Computed values

DFT (r2SCAN) gives GaIrFeV (space group F4̄3m) (remark: metallic, and in good metals electrons carry most of the heat) a ratio of bulk modulus to shear modulus of 2.72, a compressional wave velocity of 5.23 km s⁻¹, a transverse wave speed c_T of 2.60 km s⁻¹, an average sound velocity of 2.92 km s⁻¹, a Debye temperature (Θ_D) of 368 K and a minimum lattice thermal conductivity of 1.0 W/m-K.
DFT (r2SCAN) gives CaSeF₆ (space group R3̄) a ratio of bulk modulus to shear modulus of 0.80, a compressional wave velocity of 3.13 km s⁻¹, a transverse wave speed c_T of 2.14 km s⁻¹, an average sound velocity of 2.33 km s⁻¹, a Debye temperature (Θ_D) of 279 K and a minimum lattice thermal conductivity of 0.67 W/m-K.
DFT (r2SCAN) gives Ir₂Ba₃O₇ (space group I4/mmm) (remark: metallic, and in good metals electrons carry most of the heat) a ratio of bulk modulus to shear modulus of 2.29, a compressional wave velocity of 5.05 km s⁻¹, a transverse wave speed c_T of 2.66 km s⁻¹, an average sound velocity of 2.97 km s⁻¹, a Debye temperature (Θ_D) of 363 K and a minimum lattice thermal conductivity of 0.97 W/m-K.
DFT (r2SCAN) predicts that Sc3Rh2Pd (space group P4/mmm) (remark: metallic, and in good metals electrons carry most of the heat) has a ratio of bulk modulus to shear modulus of 2.75, a compressional wave velocity of 5.33 km s⁻¹, a transverse wave speed c_T of 2.64 km s⁻¹, an average sound velocity of 2.96 km s⁻¹, a Debye temperature (Θ_D) of 343 K and a minimum lattice thermal conductivity of 0.89 W/m-K.
r²SCAN+rVV10 gives Ag₂CaBa₂S₄ (space group C2/m) a ratio of bulk modulus to shear modulus of 1.98, a compressional wave velocity of 4.35 km s⁻¹, a transverse wave speed c_T of 2.39 km s⁻¹, an average sound velocity of 2.67 km s⁻¹, a Debye temperature (Θ_D) of 274 K and a minimum lattice thermal conductivity of 0.61 W/m-K.
r²SCAN+rVV10 gives LaCuTeSe (space group P21/c) a ratio of bulk modulus to shear modulus of 1.93, a compressional wave velocity of 3.90 km s⁻¹, a transverse wave speed c_T of 2.16 km s⁻¹, an average sound velocity of 2.41 km s⁻¹, a Debye temperature (Θ_D) of 246 K and a minimum lattice thermal conductivity of 0.54 W/m-K.
DFT (r2SCAN) predicts that MnFeAl2 (space group I4/mmm) (remark: metallic, and in good metals electrons carry most of the heat) has a ratio of bulk modulus to shear modulus of 1.70, a compressional wave velocity of 6.45 km s⁻¹, a transverse wave speed c_T of 3.70 km s⁻¹, an average sound velocity of 4.11 km s⁻¹, a Debye temperature (Θ_D) of 516 K and a minimum lattice thermal conductivity of 1.4 W/m-K.
DFT (r2SCAN) predicts that AlPt₉Ti₂ (space group P4/mmm) (remark: metallic, and in good metals electrons carry most of the heat) has a ratio of bulk modulus to shear modulus of 2.34, a compressional wave velocity of 4.79 km s⁻¹, a transverse wave speed c_T of 2.50 km s⁻¹, an average sound velocity of 2.80 km s⁻¹, a Debye temperature (Θ_D) of 338 K and a minimum lattice thermal conductivity of 0.90 W/m-K.
r²SCAN+U gives Mn2WO5 (space group C2/c) a ratio of bulk modulus to shear modulus of 2.97, a compressional wave velocity of 5.73 km s⁻¹, a transverse wave speed c_T of 2.76 km s⁻¹, an average sound velocity of 3.10 km s⁻¹, a Debye temperature (Θ_D) of 405 K and a minimum lattice thermal conductivity of 1.2 W/m-K.
r²SCAN+rVV10 gives cubic CsPbBr3 (space group Pm-3m) a ratio of bulk modulus to shear modulus of 2.32, a compressional wave velocity of 2.75 km s⁻¹, a transverse wave speed c_T of 1.44 km s⁻¹, an average sound velocity of 1.61 km s⁻¹, a Debye temperature (Θ_D) of 139 K and a minimum lattice thermal conductivity of 0.26 W/m-K.
r²SCAN+rVV10 gives Ca₃BaTe₄ (space group P6₃/mmc) a ratio of bulk modulus to shear modulus of 1.63, a compressional wave velocity of 3.90 km s⁻¹, a transverse wave speed c_T of 2.26 km s⁻¹, an average sound velocity of 2.51 km s⁻¹, a Debye temperature (Θ_D) of 230 K and a minimum lattice thermal conductivity of 0.44 W/m-K.
DFT (r2SCAN) gives Ga₆IrY (space group P4/mmm) (remark: metallic, and in good metals electrons carry most of the heat) a ratio of bulk modulus to shear modulus of 2.96, a compressional wave velocity of 4.22 km s⁻¹, a transverse wave speed c_T of 2.04 km s⁻¹, an average sound velocity of 2.29 km s⁻¹, a Debye temperature (Θ_D) of 259 K and a minimum lattice thermal conductivity of 0.67 W/m-K.